DFT results

Sn₂Cu₃Pd₃ (R3m, rhombohedral) by PET-OMat-S (machine-learned potential) -> volume of the conventional unit cell (hexagonal axes, 24 atoms) 373.2 Å³, volume per atom 15.55 Å³
IrCoTa (Pmm2, orthorhombic) by MACE-MPA-0 (machine-learned potential) -> volume of the conventional unit cell (12 atoms) 170.8 Å³, volume per atom 14.23 Å³
langbeinite-type W₃Mg₂Rb₂O₁₂ by r²SCAN -> conventional cell volume 1269 Å³, number of atoms in the cell 76, volume per atom 16.70 Å³
Cs3TeO4F (P-43m) by r²SCAN -> unit cell volume (Z = 1) 236.1 Å³